r2SCAN meta-GGA gives Al16O23 [P1] a unit cell volume of 372.8 Å³ and a number of atoms in the cell of 39.